Simulation summary

wolframite-type MgWO4 in P2/c was studied in r²SCAN, where its average of the 6 shortest interatomic distances from the Mg site equals 2.095 Å.